DFT results

r2SCAN with HSE06 band edges gives the Al_Mg defect in orthorhombic MgBeO2 [No. 33] (in the growth environment that most promotes this defect) an energy of defect formation with the Fermi level at the gap centre of -1.28 eV.
r2SCAN+rVV10 with HSE06 band edges predicts that the V_Te defect in rhombohedral Bi6GeTe10 [No. 166] (6c site (0, 0, 0.18), most favorable growth conditions for this defect) (remark: further charges may be stable) has an energy of defect formation with the Fermi level at the gap centre of 1.46 eV.
r2SCAN+rVV10 with HSE06 band edges predicts that the I_Se defect in monoclinic PdSe2 [No. 14] (in the growth environment that most promotes this defect) has an energy of defect formation with the Fermi level at the gap centre of 2.01 eV.
r2SCAN+rVV10 with HSE06 band edges predicts that the H_i defect in tetragonal ordered Mg0.25Hg0.25Zn0.5Se [No. 121] (in the growth environment that most promotes this defect) has an energy of defect formation with the Fermi level at the gap centre of 1.45 eV.
r2SCAN with HSE06 band edges predicts that the N_O defect in orthorhombic SrZnO2 [No. 62] (4c site (0.26, 0.25, 0.46), most favorable growth conditions for this defect) has an energy of defect formation with the Fermi level at the gap centre of 2.31 eV.
r2SCAN with HSE06 band edges gives the N_O defect in monoclinic Ge(SO3)2 [No. 14] (crystallographic site 4e at (0.28, 0.17, 0.97), synthesis conditions most favoring the defect) an energy of defect formation with the Fermi level at the gap centre of 2.98 eV.
r2SCAN with HSE06 band edges gives Sr vacancy in SrTiN2 [P4/nmm] (in the growth that favours it most) (remark: further charges may be stable) an energy of defect formation with the Fermi level at the gap centre of 3.67 eV.
r2SCAN with HSE06 band edges predicts that the Zn_Se defect in tetragonal Zn3BeSe4 [No. 121] (in the growth environment that most promotes this defect) has an energy of defect formation with the Fermi level at the gap centre of 2.86 eV.
r2SCAN with HSE06 band edges predicts that the Si_Al defect in hexagonal BaAl(BO3)F2 [No. 190] (in the growth environment that most promotes this defect) (remark: further charges may be stable) has an energy of defect formation with the Fermi level at the gap centre of 0.26 eV.
r2SCAN+rVV10 with HSE06 band edges gives the H_i defect in cubic ordered Hg0.25Cd0.75Se [No. 215] (in the growth environment that most promotes this defect) an energy of defect formation with the Fermi level at the gap centre of 1.08 eV.
r2SCAN with HSE06 band edges gives the Ta_Ti defect in TiO2(B) (4i site at (0.1, 0, 0.21), under the growth conditions most favorable for the defect) (remark: further charges may be stable) an energy of defect formation with the Fermi level at the gap centre of -1.33 eV.
r2SCAN with HSE06 band edges predicts that the Dy_Sr defect in double perovskite Sr2InNbO6 [No. 14] (in the growth environment that most promotes this defect) (remark: further charges may be stable) has an energy of defect formation with the Fermi level at the gap centre of -0.17 eV.
r2SCAN+rVV10 with HSE06 band edges gives the H_i defect in tetragonal Ag2BeSnSe4 [No. 121] (in the growth environment that most promotes this defect) (remark: further charges may be stable) an energy of defect formation with the Fermi level at the gap centre of 1.28 eV.
r2SCAN+rVV10 with HSE06 band edges predicts that the V_Te defect in tetragonal Al2SiTe [No. 122] (in the growth environment that most promotes this defect) has an energy of defect formation with the Fermi level at the gap centre of 3.09 eV.
r2SCAN with HSE06 band edges gives interstitial H in NaErS2 [R-3m] (in the growth that favours it most) an energy of defect formation with the Fermi level at the gap centre of 1.76 eV.
r2SCAN+rVV10 with HSE06 band edges gives Al on Mg's site in MgZnSe2 [R3m] (in the growth that favours it most) an energy of defect formation with the Fermi level at the gap centre of -0.59 eV.